Calculated properties

| formula | space group | case | functional | remark | result |
|---|---|---|---|---|---|
| D022 hafnium trialuminide | - | - | PBEsol + SOC | - | phonon cutoff energy 43 meV |
| triclinic Ni5(SeO3)4Cl2 | P-1 | - | r2SCAN+U | - | magnetic polarization J 0.070 T |
| GeO2 | I-4 | Sb substituting for Ge, 1 in 12 | DD-r2SCANH | - | calculated E_LUMO − E_HOMO 4.427 eV; total spin magnetic moment of the cell 1 μ_B; maximum local spin moment 0.247 μ_B |
| rhombohedral K3La3PuO8 | R-3m | - | r2SCAN | - | valence-band hole effective mass within the ab plane 5.2 m0 |
| tetragonal TlBrF | P4/mbm | temperature: 900, bands: hse06, carriers: holes, doping: 19 | strained cells' stresses (r2SCAN) | - | longitudinal modulus CL as entered in AMSET 41 GPa |
| monoclinic La3Mg7Ga4 | C2/m | - | r2SCAN | - | elastic stiffness C44 50.0 GPa; elastic stiffness C55 22.6 GPa; elastic stiffness C66 45.4 GPa; elastic stiffness C15 -3.2 GPa; elastic stiffness C25 -3.7 GPa; elastic stiffness C35 12.4 GPa |
| orthorhombic AuAl | Cmcm | cadmium substitutional on aluminum, 1 of 12 replaced | PBEsol | - | substitutional energy 0.6 eV |
| monoclinic RbPS2 | Cc | - | r2SCAN | doubtful | hole effective mass (harmonic mean over directions) 1.528 m0 |
| tetragonal Mg4AlSn | P4/mmm | - | HSE06 | doubtful: it includes the strain energy of another functional's geometry | formation energy per atom 0.0 eV atom⁻¹ |
| monoclinic Rb4LaNp3O12 | C2/m | - | r2SCAN+U | - | theoretical density 6.90 g/cm^3 |
| rhombohedral Ca2AgO6At | R3 | chlorine substitutional on astatine, 1 of 4 replaced | r2SCAN+D3(BJ)-ATM+SOC | doubtful: it includes the strain energy of another functional's geometry | substitutional energy 4.0 eV |
| orthorhombic BaCuIn4 | Cmcm | - | r2SCAN | - | Cu–In nearest-neighbor distance 2.65 Å; NN In–In separation 2.96 Å; Ba–In nearest-neighbor distance 3.43 Å |
| hexagonal YZrNi8B2 | P6/mmm | - | r2SCAN | - | compression modulus 189 GPa |
| hexagonal chromium(I) hydride | - | - | LDA | - | magnetic moment per atom 0.0 Bohr magnetons per atom |
| VTc4Si3 | I4/mcm | spin-orbit: if heavy | isotropic Eliashberg theory in r2SCAN | - | Tc (isotropic Migdal–Eliashberg) 19.4 K |
| orthorhombic MgRhCuGa | Pmmm | - | r2SCAN | - | reflectivity at 450 nm 44 %; reflectivity at 550 nm 46 %; reflectivity at 633 nm 55 %; reflectivity at 650 nm 56 % |
| tetragonal LaRhAuAl2 | P4/nmm | - | r2SCAN | - | ρλ figure of merit along the worst transport axis 27.8 ×10⁻¹⁶ Ω m² |
| tetragonal KLiS | P4/nmm | - | r2SCAN | - | Li–S nearest-neighbor distance 2.52 Å; K–Li nearest-neighbor distance 3.20 Å |
| Cmce Bi2TeO6(010) on P42/nmc HfO2(100) | - | - | r2SCAN+rVV10 with HSE06 band edges | - | valence band offset Ev(film) − Ev(substrate) 0.771 eV; conduction band offset Ec(film) − Ec(substrate) -2.57 eV |
| rhombohedral LaSr4 | R-3m | - | PET-OMAD-S (machine-learned potential) | - | compression modulus 16 GPa |
| monoclinic NaTbP4O12 | P21/c | - | r2SCAN shifted to the HSE06 gap | - | index of refraction for b-polarized light (589 nm) 1.60; refractive index along the a axis at 589 nm 1.60; n(589 nm, E ⊥ ab) 1.63 |
| Zn3Fe2SiS8 | P-4 | - | r2SCAN | - | magnetic moment per atom 0.0 Bohr magnetons per atom |
| monoclinic La2ScAlO6 | P21/c | fluorine substitutional on oxygen, 4e site at (0.19, 0.01, 0.26), most favorable growth conditions for the defect | r2SCAN with HSE06 band edges | further charges may be stable | defect formation energy ΔHD,q (q = +1, EF = EV) -3.60 eV |
| orthorhombic Mg2ZnCdPt2O8 | Imm2 | +0.5% [010] uniaxial strain | WC | - | calculated bandgap 0.9 eV |
| TiC (100) contact to single-layer HfS2 | - | - | r2SCAN+rVV10 with HSE06 band edges | this method failed a lab check: a barrier's change between two contacts, against spectra | barrier height ΦBn 0.262 eV; barrier height ΦBp 1.792 eV |
| hexagonal GaTi4N3 | P63/mmc | - | r2SCAN | - | N_4s(EF) of Ga in states/(eV·Ga atom) 0.006; N_4p(EF) of Ga in states/(eV·Ga atom) 0.035; N_3d(EF) of Ti in states/(eV·Ti atom) 0.31; N_2p(EF) of N in states/(eV·N atom) 0.022 |
| hexagonal Zn3In4 | P6/mmm | - | r2SCAN | - | reflectivity at 450 nm 88 %; reflectivity at 550 nm 88 %; reflectivity at 633 nm 87 %; reflectivity at 650 nm 86 % |
| orthorhombic CuHfZrS4 | Imma | - | r2SCAN | - | real permittivity ε′ at 633 nm 12; imaginary part of the dielectric function at 633 nm 9.3 |
| tetragonal La2Ni4InSb3 | P-4m2 | - | r2SCAN | - | N_5d(EF) of La in states/(eV·La atom) 0.53; N_4f(EF) of La in states/(eV·La atom) 0.095; N_3d(EF) of Ni in states/(eV·Ni atom) 0.50; N_5s(EF) of In in states/(eV·In atom) 0.064; N_5p(EF) of In in states/(eV·In atom) 0.31; N_5s(EF) of Sb in states/(eV·Sb atom) 0.025 |
| NbRhZn | P63/mmc | - | r2SCAN | - | bare conduction-electron plasma energy Ep 5.80 eV; lowest of the three principal unscreened plasma energies 5.24 eV; ħω of the lowest plasmon 14.37 eV; solar absorptance αs (opaque) 37 %; T_vis of a 10 nm film 14 %; energy width ΔE of the hyperbolic window 0.00 eV |
| MnNiAs6 | C2/m | - | r2SCAN | - | magnetic moment per atom 0.0 Bohr magnetons per atom |
| VCuZn2 | P4/mmm | - | r2SCAN | - | compression modulus 125 GPa |